First-principles data

orthorhombic Ni₂GeSi (Pmc2₁, No. 26)
functional: DFT-PBE
unit-cell volume: 103.9 Å³
number of atoms in the cell: 8
volume per atom: 12.98 Å³

hexagonal GdRhIn (P6̄2m, No. 189)
functional: DFT-r2SCAN
conventional cell volume: 193.1 Å³
number of atoms in the cell: 9

trigonal RbCuPtS₃ (P3̄1m, No. 162)
functional: DFT-r2SCAN
cell volume: 265.1 Å³
number of atoms in the cell: 12

InVO4 (Cmcm)
functional: SCAN+rVV10
volume of the unit cell: 320.6 Å³
number of atoms in the cell: 24

Ta6CN2 (P312)
functional: vdW-DF3-opt2
conventional cell volume: 120.5 Å³
number of atoms in the cell: 9

tetragonal LiCa₂RuO₆ (I4/m, No. 87)
functional: DFT-HSE06
volume of the unit cell: 220.1 Å³
number of formula units Z: 2

trigonal CsTa₃O₆(SeO₃)₂ (P3̄m1, No. 164)
functional: r2SCAN+D3
cell volume: 278.5 Å³
number of formula units Z: 1
volume per atom: 15.47 Å³

BaSrLaNbO6 (P222)
functional: DFT-r2SCAN
volume of the conventional unit cell (Z = 4): 630.0 Å³

monoclinic LiIn₃W₅O₂₀ (Pc, No. 7)
functional: DFT-r2SCAN
unit-cell volume (Z = 2): 701.8 Å³

tetragonal Li₂CaEuF₈ (I4̄, No. 82)
functional: DFT-r2SCAN
conventional cell volume (Z = 2): 289.9 Å³
volume per atom: 12.08 Å³

KHgCl3 (Pm-3m)
functional: PET-MAD-S 1.6 (machine-learned potential)
unit cell volume: 146.1 Å³
number of atoms in the cell: 5
volume per atom: 29.22 Å³

orthorhombic CoB (Pnma, No. 62)
functional: PET-OMat-S (machine-learned potential)
unit cell volume (Z = 4): 62.14 Å³
volume per atom: 7.767 Å³

AgPd6AuSn4 (C2/m)
functional: PET-OMAD-S (machine-learned potential)
cell volume V: 404.7 Å³
number of formula units Z: 2
volume per atom: 16.86 Å³

monoclinic Cs₂GeSi (C2/c, No. 15)
functional: DFT-r2SCAN
unit cell volume: 1290 Å³
number of atoms in the cell: 32

orthorhombic RhCo₃Ir₅ (Imm2, No. 44)
functional: DFT-PBEsol
remark: doubtful
unit-cell volume (Z = 2): 230.3 Å³

monoclinic Pd₄Cu₃Sb₂ (C2/m, No. 12)
functional: DFT-r2SCAN
unit cell volume (Z = 2): 273.8 Å³

rhombohedral Zn₂SSe (R3m, No. 160)
functional: SevenNet-0 (machine-learned potential)
unit cell volume (hexagonal axes): 262.7 Å³
number of atoms in the cell: 12

tetragonal Rh₄Zn₃Sn (I4/mmm, No. 139)
functional: DFT-r2SCAN
volume of the unit cell (Z = 2): 225.3 Å³
volume per atom: 14.08 Å³

rhombohedral MoPd₄ (R3̄m, No. 166)
functional: DFT-r2SCAN
volume of the conventional unit cell (hexagonal axes): 224.6 Å³
number of atoms in the cell: 15

rhombohedral BaPt₃ (R3̄m, No. 166)
functional: HSEsol
unit cell volume (hexagonal axes): 286.9 Å³
number of formula units Z: 3
volume per atom: 23.91 Å³

tetragonal PbZn₂PSb (P4mm, No. 99)
functional: MACE-MPA-0 (machine-learned potential)
volume of the unit cell (Z = 1): 129.5 Å³

orthorhombic Ba₃Ga₂Ge₂ (Immm, No. 71)
functional: DFT-PBEsol
volume of the unit cell (Z = 2): 419.3 Å³

monoclinic Ca₄IrAu (C2/c, No. 15)
functional: DFT-r2SCAN
volume of the unit cell (24 atoms): 673.7 Å³

Hf4NbN4 (I4/m)
functional: DFT-PBEsol
volume of the conventional unit cell: 222.3 Å³
number of formula units Z: 2
volume per atom: 12.35 Å³

monoclinic Ca₂YSe₃ (C2/m, No. 12)
functional: DFT-PBEsol
volume of the conventional unit cell (Z = 2): 290.1 Å³

cubic Dy₂RhAg (Fm3̄m, No. 225)
functional: DFT-r2SCAN
unit cell volume: 342.7 Å³
number of atoms in the cell: 16

monoclinic Sr₂LaBiO₆ (P2₁/c, No. 14)
functional: DFT-PBE
conventional cell volume: 325.6 Å³
number of formula units Z: 2
volume per atom: 16.28 Å³

sinoite (Si₂N₂O)
functional: RPBE
cell volume (Z = 4): 247.2 Å³

orthorhombic Rb₃AuSe₂ (Ibam, No. 72)
functional: DFT-PBE
cell volume (24 atoms): 1003 Å³
volume per atom: 41.79 Å³

alpha-Cu(IO₃)₂
functional: r2SCAN+U+rVV10
unit cell volume (18 atoms): 253.1 Å³

monoclinic Sb₄Te₅Se (Cm, No. 8)
functional: SevenNet-0 (machine-learned potential)
unit cell volume (20 atoms): 660.7 Å³
volume per atom: 33.04 Å³

MgNi2B2 (I4/mmm)
functional: TM
volume of the unit cell: 96.87 Å³
number of formula units Z: 2